{"compound": "RuB2(100) [Pmmn] on top of SrZn2As2(0001) [P-3m1], lattice match 2", "method": "r2SCAN+rVV10", "remark": "this method failed a lab check: work of separation", "W_sep [J m-2]": 1.70}
{"compound": "Fddd Ag2SO4(001) on Pn-3m Cu2O(111)", "method": "r2SCAN+rVV10", "W_sep [J m-2]": 1.37, "shortest distance across the interface [Å]": 1.88, "potential step due to the interface dipole [eV]": -0.337}
{"compound": "Rh2P(100) [Fm-3m] on top of Ba2Bi2O5(100) [P21/c]", "method": "r2SCAN+rVV10", "remark": "this method failed a lab check: work of separation", "W_sep [J m-2]": 1.43}
{"compound": "RbLuO2(0001) [R-3m] on top of RbDyO2(0001) [R-3m], lattice match 2", "method": "r2SCAN+rVV10", "W_sep [J m-2]": 1.59, "shortest distance across the interface [Å]": 2.89, "potential step due to the interface dipole [eV]": -0.0293}
{"compound": "MnO2(110) [P42/mnm] on top of AgCoO2(10-10) [P63/mmc]", "method": "r2SCAN+rVV10", "W_sep [J m-2]": 0.849, "shortest distance across the interface [Å]": 2.43, "potential step due to the interface dipole [eV]": 2.04}
{"compound": "GdScO3(110) [Pnma] on top of WSe2(0001) [P63/mmc]", "method": "r2SCAN+rVV10", "W_sep [J m-2]": 0.396, "shortest distance across the interface [Å]": 3.09, "potential step due to the interface dipole [eV]": -0.206}
{"compound": "HfIr3(100) [Pm-3m] on top of CrB(010) [Cmcm]", "method": "r2SCAN+rVV10", "W_sep [J m-2]": 5.58, "shortest distance across the interface [Å]": 2.01, "contact potential across the interface [eV]": 0.112}
{"compound": "Sn(100) on TaN-ended TaN(0001) (ε-TaN structure)", "method": "r2SCAN+rVV10", "W_sep [J m-2]": 1.23, "work of adhesion (capped at twice the metal surface energy) [J m-2]": 1.19, "Young–Dupré contact angle [°]": 0, "equilibrium interface separation d_eq [Å]": 2.32}
{"compound": "Sm(0001) [P63/mmc] on top of Ba2PdF6(100) [Cmce]", "method": "r2SCAN+rVV10", "remark": "this method failed a lab check: work of separation", "W_sep [J m-2]": 4.30}
{"compound": "MoC(10-11) [P-6m2] on top of Sb2S3(100) [Pnma]", "method": "r2SCAN+rVV10", "remark": "this method failed a lab check: work of separation", "W_sep [J m-2]": 1.74}
{"compound": "interface between Al(001) and MgSiN2(100)", "method": "r2SCAN+rVV10", "remark": "this method failed its lab check", "W_sep [J m-2]": 1.84, "work of adhesion (capped at twice the metal surface energy) [J m-2]": 1.84, "Young–Dupré contact angle [°]": 58}
{"compound": "RbAgO(100) [I4/mmm] on top of MoSe2(0001) [P63/mmc]", "method": "r2SCAN+rVV10", "W_sep [J m-2]": 0.171, "shortest distance across the interface [Å]": 3.29, "potential step due to the interface dipole [eV]": -1.11}
{"compound": "Pnma TiSi(001) on P6/mmm YGa2(0001)", "method": "r2SCAN+rVV10", "W_sep [J m-2]": 2.30, "shortest distance across the interface [Å]": 2.70, "contact potential across the interface [eV]": 0.21}
{"compound": "Fm-3m NaBr(100) on P42/mnm FeGa3(001)", "method": "r2SCAN+rVV10", "W_sep [J m-2]": 0.343, "shortest distance across the interface [Å]": 2.77, "potential step due to the interface dipole [eV]": -0.761}
{"compound": "Ni2Si(101) [Pnma] on top of Co2Si(101) [Pnma], lattice match 2", "method": "r2SCAN+rVV10", "W_sep [J m-2]": 5.60, "shortest distance across the interface [Å]": 2.25, "contact potential across the interface [eV]": 0.0188}
{"compound": "AgScSe2(0001) [P-3m1] on top of TiO2(110) [P42/mnm], lattice match 2", "method": "r2SCAN+rVV10", "W_sep [J m-2]": 0.638, "shortest distance across the interface [Å]": 2.19, "potential step due to the interface dipole [eV]": -1.18}